{"formula": "Y3GeS2", "sg": "C2/c", "xc": "MACE-MPA-0 (machine-learned potential)", "unit cell volume (Z = 4) [Å³]": 545.7}
{"formula": "GaAsS4", "sg": "I-4", "xc": "SCAN+rVV10", "unit cell volume [Å³]": 280.2, "number of formula units Z": 2, "volume per atom [Å³]": 23.35}
{"formula": "SnMgSeTe", "sg": "R3m", "xc": "PET-OMAD-S (machine-learned potential)", "volume of the unit cell (hexagonal axes, Z = 3) [Å³]": 311.9}
{"formula": "Ca2Pd", "sg": "Pnma", "xc": "r²SCAN", "unit cell volume (12 atoms) [Å³]": 368.3, "volume per atom [Å³]": 30.69}
{"formula": "ordered ZrAs0.5P0.5", "sg": "R3m", "xc": "r²SCAN", "volume of the conventional unit cell (hexagonal axes, 12 atoms) [Å³]": 233.6, "volume per atom [Å³]": 19.47}
{"formula": "BeGa2Te3Se", "sg": "P1", "xc": "OFR2", "unit-cell volume (7 atoms) [Å³]": 185.7}
{"formula": "NaIH6", "sg": "R-3m", "xc": "PET-MAD-S 1.6+D3(BJ) (machine-learned potential)", "remark": "doubtful: it relaxed to a cell whose proportions differ from the given one's by over 8%", "volume of the conventional unit cell (hexagonal axes, 24 atoms) [Å³]": 430.1}
{"formula": "WRu2Pt", "sg": "P4/mmm", "xc": "PBEsol", "unit-cell volume (4 atoms) [Å³]": 56.72, "volume per atom [Å³]": 14.18}
{"formula": "SnC (tin carbide)", "sg": "P-4m2", "xc": "r²SCAN", "unit cell volume [Å³]": 143.0, "number of formula units Z": 4}
{"formula": "SrCuIn3", "sg": "I4mm", "xc": "MACE-MPA-0 (machine-learned potential)", "unit cell volume [Å³]": 255.5, "number of formula units Z": 2}
{"formula": "C4Br4S3", "sg": "P-1", "xc": "rVV10", "volume of the unit cell [Å³]": 491.9, "number of atoms in the cell": 22, "volume per atom [Å³]": 22.36}
{"formula": "PbMg3Cd8Zn4Te16", "sg": "I-4", "xc": "HSEsol", "unit cell volume (Z = 2) [Å³]": 2102}
{"formula": "C3H6ON2", "sg": "I41/a", "xc": "r2SCAN+rVV10", "conventional cell volume [Å³]": 736.3, "number of atoms in the cell": 96}
{"formula": "PdGa7Al8Sb16", "sg": "P1", "xc": "PBEsol", "unit cell volume (32 atoms) [Å³]": 919.4, "volume per atom [Å³]": 28.73}
{"formula": "wurtzite ZnTe", "sg": "P63mc", "xc": "PET-OMAD-S (machine-learned potential)", "unit cell volume [Å³]": 112.1, "number of atoms in the cell": 4}
{"formula": "Sn2Cd2S2TeSe", "sg": "Pmm2", "xc": "PBEsol", "cell volume [Å³]": 193.8, "number of formula units Z": 1}
{"formula": "ReRh2Pt", "sg": "P4mm", "xc": "r²SCAN", "conventional cell volume (4 atoms) [Å³]": 57.20, "volume per atom [Å³]": 14.30}
{"formula": "NbNi2Al", "sg": "P4/mmm", "xc": "r2SCAN+rVV10", "unit cell volume (Z = 1) [Å³]": 50.99, "volume per atom [Å³]": 12.75}
{"formula": "Rb3Ca2F7", "sg": "I4/mmm", "xc": "r²SCAN", "cell volume [Å³]": 450.2, "number of formula units Z": 2, "volume per atom [Å³]": 18.76}
{"formula": "cubic perovskite cesium magnesium chloride", "xc": "r²SCAN", "unit-cell volume [Å³]": 131.0, "number of formula units Z": 1}
{"formula": "TaPt", "sg": "Pmma", "xc": "r²SCAN", "cell volume V (4 atoms) [Å³]": 64.94, "volume per atom [Å³]": 16.24}
{"formula": "Ca5TiN4F2", "sg": "Amm2", "xc": "r²SCAN", "conventional cell volume [Å³]": 373.7, "number of formula units Z": 2}
{"formula": "Ba3SrN4I2", "sg": "P1", "xc": "PET-OMat-S (machine-learned potential)", "unit cell volume [Å³]": 270.8, "number of formula units Z": 1}
{"formula": "K2IBr3", "sg": "C2/m", "xc": "MACE-MPA-0 (machine-learned potential)", "volume of the unit cell [Å³]": 548.9, "number of atoms in the cell": 12, "volume per atom [Å³]": 45.74}
{"formula": "alpha-TiO", "sg": "C2/m", "xc": "GFN1-xTB (tight binding)", "remark": "doubtful: it relaxed to a cell whose proportions differ from the given one's by over 8%", "unit cell volume [Å³]": 216.1, "number of formula units Z": 10, "volume per atom [Å³]": 10.81}
{"formula": "Ga2AlAsSb2", "sg": "Imm2", "xc": "r²SCAN", "unit cell volume [Å³]": 322.4, "number of formula units Z": 2}
{"formula": "Ba2SiGeO6", "sg": "P2_1", "xc": "PBEsol", "unit cell volume [Å³]": 325.4, "number of formula units Z": 2}
{"formula": "Cs2CaZn2S4", "sg": "C2/m", "xc": "LDA", "volume of the unit cell (18 atoms) [Å³]": 434.1}
{"formula": "Bi2InTaO7", "sg": "Imma", "xc": "r²SCAN", "cell volume (44 atoms) [Å³]": 606.3}
{"formula": "TaMo2B2", "sg": "P4/mbm", "xc": "PET-MAD-S 1.6 (machine-learned potential)", "volume of the conventional unit cell (10 atoms) [Å³]": 117.9}
{"formula": "W5Ge", "sg": "Cmmm", "xc": "r²SCAN", "unit cell volume [Å³]": 187.8, "number of atoms in the cell": 12}
{"formula": "LaCu5", "sg": "F-43m", "xc": "PET-OMAD-S (machine-learned potential)", "unit-cell volume (24 atoms) [Å³]": 356.4}